Pd4InAs3 [Imm2]; r2SCAN; theoretical density: 8.93 g/cm³; E_coh per atom: 3.81 eV per atom; density of states at the Fermi energy: 0.372 per eV per atom